Calculated properties

We ran r2SCAN with the RPA's correction on a neutral Pt monovacancy (V_Pt) in L12 ZnPt3 (Pm-3m, #221) and found that its Pt vacancy formation energy with RPA correction is 1.74 eV.